DFT results

EAM (force field) run on Ti₂NiAl₈ (space group P4/mmm, #123) finished: lowest optical phonon at the zone centre (negative if imaginary) = 65.24 cm⁻¹